HSE06+D3 run on sulfur [#14] finished: minimum first-shell distance around S = 2.031 Å, maximum first-shell bond length around sulfur = 2.051 Å